Simulation summary

Compound & Space group & Functional & Result \\
\hline
layered LiRhO2 & R-3m & MACE-MPA-0 (machine-learned potential) & cell volume V (hexagonal axes, 12 atoms) 117.4 Å³; volume per atom 9.784 Å³ \\
RuBi4Cl2 & I4/m & rev-vdW-DF2 & unit cell volume (28 atoms) 827.0 Å³ \\
chalcopyrite CdSiP2 & - & PBEsol & unit cell volume 335.2 Å³; number of atoms in the cell 16 \\
PbSnI4 & Pmc21, #26 & rev-vdW-DF2 & volume of the unit cell 500.5 Å³; number of atoms in the cell 12 \\
Cs2K2AuCl3 & P4/mmm & N12-SX & unit cell volume (8 atoms) 319.3 Å³ \\
FeNi2B & Pnma, #62 & PBEsol & volume of the conventional unit cell 148.6 Å³; number of formula units Z 4 \\
Sr4AsP3F4 & Cm, #8 & r²SCAN & conventional cell volume (Z = 2) 470.5 Å³ \\
Ra2PbTeO6 & Fm-3m, #225 & PET-MAD-S 1.6 (machine-learned potential) & unit cell volume (40 atoms) 681.4 Å³ \\
La4P3Te & Pm-3m, #221 & PET-OMAD-S (machine-learned potential) & volume of the unit cell 228.0 Å³; number of atoms in the cell 8; volume per atom 28.49 Å³ \\
La2NiGa10 & I4/mmm, #139 & PBE & volume of the conventional unit cell 507.0 Å³; number of atoms in the cell 26; volume per atom 19.50 Å³ \\
MoReS2Te2 & Imm2, #44 & PBE & volume of the conventional unit cell 537.5 Å³; number of formula units Z 4 \\
CaNi & R-3m, #166 & r2SCAN+rVV10 & conventional cell volume (hexagonal axes, 12 atoms) 292.0 Å³ \\
K2Y4Cu4Se9 & C2/m, #12 & r2SCAN+rVV10 & conventional cell volume (Z = 2) 891.9 Å³; volume per atom 23.47 Å³ \\
Sr3NiZn2 & Pnma, #62 & r2SCAN+rVV10 & cell volume V 694.3 Å³; number of formula units Z 4 \\
WO3 & Cmcm, #63 & LDA & unit cell volume 247.3 Å³; number of formula units Z 4 \\
fcc Cu & - & r²SCAN & unit-cell volume 45.88 Å³; number of atoms in the cell 4 \\